First-principles data

Sn₄AuPd₆Cu (P3̄m1, #164)
functional: MACE-MPA-0 (machine-learned potential)
unit cell volume: 208.1 Å³
number of atoms in the cell: 12
volume per atom: 17.34 Å³

ZrRuIr2 (P4/mmm)
functional: r2SCAN meta-GGA
unit cell volume (4 atoms): 61.80 Å³
volume per atom: 15.45 Å³

CuPt-ordered In₀.₅Ga₀.₅Sb
functional: GGA-PBEsol
unit cell volume (hexagonal axes, 12 atoms): 379.2 Å³

HfMoTiO₉ (P4mm, #99)
functional: HISS
remark: doubtful: the cell isn't fully relaxed
unit cell volume: 181.2 Å³
number of atoms in the cell: 12
volume per atom: 15.10 Å³

Ti₃S₃Se₂Te (R3, #146)
functional: rVV10
unit cell volume (hexagonal axes): 598.4 Å³
number of formula units Z: 3
volume per atom: 22.16 Å³

Ca₃BaO₄ (Pm3̄m, #221)
functional: PBEsol+D3
unit cell volume: 125.0 Å³
number of formula units Z: 1

SrZn5Ga7 (Imm2)
functional: r2SCAN meta-GGA
unit cell volume: 457.1 Å³
number of formula units Z: 2

LaAsO (Cmcm, #63)
functional: GGA-PBEsol
unit cell volume: 233.6 Å³
number of atoms in the cell: 12

NiO₂ (Pbcn, #60)
functional: r2SCAN+U+rVV10
unit cell volume: 105.4 Å³
number of atoms in the cell: 12
volume per atom: 8.780 Å³

InCu₂Sc₂ (P4/mbm, #127)
functional: PET-OMAD-S (machine-learned potential)
unit cell volume (Z = 2): 174.3 Å³

Sc2CdGa (Fm-3m)
functional: DFT-LDA
unit cell volume: 302.9 Å³
number of atoms in the cell: 16
volume per atom: 18.93 Å³

bct Si (I4/mmm)
functional: PW91
unit cell volume: 172.7 Å³
number of atoms in the cell: 8
volume per atom: 21.59 Å³

Hg₂SBrCl (C2/m, #12)
functional: r2SCAN+rVV10
unit cell volume: 563.0 Å³
number of atoms in the cell: 20

MnMoBr₅ (C2/c, #15)
functional: r2SCAN meta-GGA
unit cell volume: 887.9 Å³
number of formula units Z: 4

Na₂V₂PO₈SF₃ (F222, #22)
functional: r2SCAN+U
unit cell volume (Z = 4): 871.1 Å³

BaYAgS2Te (Cmcm)
functional: PET-MAD-S 1.6 (machine-learned potential)
unit cell volume (Z = 4): 687.7 Å³
volume per atom: 28.65 Å³

Ta₂Ba₄O₉ (P321, #150)
functional: r2SCAN meta-GGA
unit cell volume: 251.2 Å³
number of formula units Z: 1

KCsTe (F4̄3m, #216)
functional: MACE-MPA-0+D3(BJ) (machine-learned potential)
unit cell volume: 609.3 Å³
number of atoms in the cell: 12
volume per atom: 50.78 Å³

3C-GeC
functional: GFN1-xTB (tight binding)
unit cell volume: 99.36 Å³
number of formula units Z: 4

LiTiO₅P (Pnma, #62)
functional: r2SCAN meta-GGA
unit cell volume (Z = 4): 341.1 Å³
volume per atom: 10.66 Å³

Ru3Si2 (P-6m2)
functional: PET-OMat-S (machine-learned potential)
unit cell volume: 74.18 Å³
number of atoms in the cell: 5
volume per atom: 14.84 Å³

WCrP2I2 (P-6m2)
functional: rev-vdW-DF2
unit cell volume: 119.8 Å³
number of atoms in the cell: 6

Sc2MgIr3 (Cmmm)
functional: r2SCAN meta-GGA
unit cell volume: 191.3 Å³
number of formula units Z: 2

Sn₅Si₃C₄Ge₄ (Cm, #8)
functional: r2SCAN meta-GGA
unit cell volume: 608.0 Å³
number of formula units Z: 2
volume per atom: 19.00 Å³